VNi3(001) with a LuMg(100) overlayer
functional: r2SCAN+rVV10
work of separation: 3.94 J/m²
shortest distance across: 2.40 Å
contact potential: -1.36 eV